TlLa(SeO3)2 (space group C2/c) by r2SCAN meta-GGA → electric field gradient (EFG) V_zz at thallium nuclei -12.5 ×10²¹ V/m², EFG asymmetry parameter η at the Tl site 0.63, electric field gradient (EFG) V_zz at lanthanum nuclei 8.91 ×10²¹ V/m², EFG asymmetry parameter η at the La site 0.60, magnitude of C_Q(La) 44.4 MHz, highest ν_NQR(La) 9.16 MHz
Ca1 Ni2 Sb2 (space group I4/mmm) by r2SCAN meta-GGA → electric field gradient (EFG) V_zz at calcium nuclei -0.49 ×10²¹ V/m², EFG asymmetry parameter η at the Ca site 0.00, magnitude of C_Q(Ca) 0.484 MHz, highest ν_NQR(Ca) 0.104 MHz, electric field gradient (EFG) V_zz at nickel nuclei 0.98 ×10²¹ V/m², EFG asymmetry parameter η at the Ni site 0.00
In2 N1 Sr6 (space group Fm-3m) by r2SCAN meta-GGA → electric field gradient (EFG) V_zz at strontium nuclei -5.39 ×10²¹ V/m², EFG asymmetry parameter η at the Sr site 0.00, magnitude of C_Q(Sr) 39.8 MHz, highest ν_NQR(Sr) 6.63 MHz, electric field gradient (EFG) V_zz at indium nuclei 0.00 ×10²¹ V/m², electric field gradient (EFG) V_zz at nitrogen nuclei 0.00 ×10²¹ V/m²
Zr2Ni6Rh (space group C2/m) by r2SCAN meta-GGA → electric field gradient (EFG) V_zz at zirconium nuclei 4.19 ×10²¹ V/m², EFG asymmetry parameter η at the Zr site 0.44, magnitude of C_Q(Zr) 17.8 MHz, highest ν_NQR(Zr) 5.16 MHz, electric field gradient (EFG) V_zz at rhodium nuclei -8.07 ×10²¹ V/m², EFG asymmetry parameter η at the Rh site 0.80
RhPtSn (space group P63/mmc) by r2SCAN meta-GGA → electric field gradient (EFG) V_zz at rhodium nuclei 3.97 ×10²¹ V/m², EFG asymmetry parameter η at the Rh site 0.00, electric field gradient (EFG) V_zz at tin nuclei 14.0 ×10²¹ V/m², EFG asymmetry parameter η at the Sn site 0.00
Sc3AuN (space group R-3c) by r2SCAN meta-GGA → electric field gradient (EFG) V_zz at scandium nuclei -6.02 ×10²¹ V/m², EFG asymmetry parameter η at the Sc site 0.01, magnitude of C_Q(Sc) 32.0 MHz, highest ν_NQR(Sc) 6.86 MHz, electric field gradient (EFG) V_zz at nitrogen nuclei 0.10 ×10²¹ V/m², EFG asymmetry parameter η at the N site 0.00
RhPd4Ag (space group Fddd) by r2SCAN meta-GGA → electric field gradient (EFG) V_zz at rhodium nuclei -2.72 ×10²¹ V/m², EFG asymmetry parameter η at the Rh site 0.99, electric field gradient (EFG) V_zz at silver nuclei 0.44 ×10²¹ V/m², EFG asymmetry parameter η at the Ag site 0.80
Au5 P1 Sr6 (space group Immm) by r2SCAN meta-GGA → electric field gradient (EFG) V_zz at phosphorus nuclei 0.17 ×10²¹ V/m², EFG asymmetry parameter η at the P site 0.64
Ag3 Mg2 Sn1 (space group P2/m) by r2SCAN meta-GGA → electric field gradient (EFG) V_zz at tin nuclei 5.79 ×10²¹ V/m², EFG asymmetry parameter η at the Sn site 0.93
Ge2 Ni9 V1 (space group P4/mmm) by r2SCAN meta-GGA → electric field gradient (EFG) V_zz at vanadium nuclei 1.46 ×10²¹ V/m², EFG asymmetry parameter η at the V site 0.00, magnitude of C_Q(V) 1.83 MHz, highest ν_NQR(V) 0.392 MHz, electric field gradient (EFG) V_zz at germanium nuclei 0.75 ×10²¹ V/m², EFG asymmetry parameter η at the Ge site 0.00
Pt2 Sc1 Sn1 (space group Cmcm) by r2SCAN meta-GGA → electric field gradient (EFG) V_zz at scandium nuclei 2.93 ×10²¹ V/m², EFG asymmetry parameter η at the Sc site 0.32, magnitude of C_Q(Sc) 15.6 MHz, highest ν_NQR(Sc) 3.30 MHz, electric field gradient (EFG) V_zz at tin nuclei 14.1 ×10²¹ V/m², EFG asymmetry parameter η at the Sn site 0.00
Eu1 Ga2 Te4 (space group Cccm) by r2SCAN+rVV10 → electric field gradient (EFG) V_zz at europium nuclei 4.13 ×10²¹ V/m², EFG asymmetry parameter η at the Eu site 0.72, magnitude of C_Q(Eu) 90.2 MHz, highest ν_NQR(Eu) 25.0 MHz, electric field gradient (EFG) V_zz at gallium nuclei -1.01 ×10²¹ V/m², EFG asymmetry parameter η at the Ga site 0.65
Hg7 K2 (space group P-3m1) by r2SCAN meta-GGA → electric field gradient (EFG) V_zz at potassium nuclei -0.18 ×10²¹ V/m², EFG asymmetry parameter η at the K site 0.00, magnitude of C_Q(K) 0.268 MHz, highest ν_NQR(K) 0.134 MHz
Ir2 W1 (space group Cmcm) by r2SCAN meta-GGA → electric field gradient (EFG) V_zz at tungsten nuclei -5.46 ×10²¹ V/m²
YAgSe2 (space group P3m1) by r2SCAN+rVV10 → electric field gradient (EFG) V_zz at silver nuclei -4.73 ×10²¹ V/m², EFG asymmetry parameter η at the Ag site 0.00, electric field gradient (EFG) V_zz at yttrium nuclei 2.01 ×10²¹ V/m², EFG asymmetry parameter η at the Y site 0.00
Ba1 F8 K2 Y1 (space group I-4m2) by r2SCAN meta-GGA → electric field gradient (EFG) V_zz at fluorine nuclei 4.78 ×10²¹ V/m², EFG asymmetry parameter η at the F site 0.69
WRh5Ga4 (space group P4/mmm) by r2SCAN meta-GGA → electric field gradient (EFG) V_zz at tungsten nuclei 8.32 ×10²¹ V/m², EFG asymmetry parameter η at the W site 0.00
Hg4CdAs2I4 (space group P21) by r2SCAN+rVV10 → electric field gradient (EFG) V_zz at cadmium nuclei 4.75 ×10²¹ V/m², EFG asymmetry parameter η at the Cd site 0.39
V3 W1 Zr2 (space group R-3m) by r2SCAN meta-GGA → electric field gradient (EFG) V_zz at zirconium nuclei 5.70 ×10²¹ V/m², EFG asymmetry parameter η at the Zr site 0.08, magnitude of C_Q(Zr) 24.3 MHz, highest ν_NQR(Zr) 7.27 MHz, electric field gradient (EFG) V_zz at vanadium nuclei 1.75 ×10²¹ V/m², EFG asymmetry parameter η at the V site 0.63
Ge1 I2 La2 (space group P-3m1) by r2SCAN+rVV10 → electric field gradient (EFG) V_zz at lanthanum nuclei -0.008 ×10²¹ V/m², EFG asymmetry parameter η at the La site 0.00, magnitude of C_Q(La) 0.041 MHz, highest ν_NQR(La) 0.009 MHz, electric field gradient (EFG) V_zz at germanium nuclei 0.31 ×10²¹ V/m², EFG asymmetry parameter η at the Ge site 0.00
Cl1 I1 O1 Rb4 (space group Cmcm) by r2SCAN+rVV10 → electric field gradient (EFG) V_zz at oxygen nuclei 0.99 ×10²¹ V/m², EFG asymmetry parameter η at the O site 0.07, magnitude of C_Q(O) 0.613 MHz, highest ν_NQR(O) 0.184 MHz, electric field gradient (EFG) V_zz at iodine nuclei -4.21 ×10²¹ V/m², EFG asymmetry parameter η at the I site 0.34
C16H16Cl2O2Sn (space group Cc) by r2SCAN+rVV10 → electric field gradient (EFG) V_zz at tin nuclei 50.9 ×10²¹ V/m², EFG asymmetry parameter η at the Sn site 0.12
Ca4 Ir1 Sr1 (space group Immm) by r2SCAN meta-GGA → electric field gradient (EFG) V_zz at strontium nuclei -1.20 ×10²¹ V/m², EFG asymmetry parameter η at the Sr site 0.41, magnitude of C_Q(Sr) 8.83 MHz, highest ν_NQR(Sr) 1.45 MHz
Ba2 Ge1 Sb2 (space group C2/m) by r2SCAN+rVV10 → electric field gradient (EFG) V_zz at germanium nuclei -7.41 ×10²¹ V/m², EFG asymmetry parameter η at the Ge site 0.01, magnitude of C_Q(Ge) 35.1 MHz, highest ν_NQR(Ge) 5.85 MHz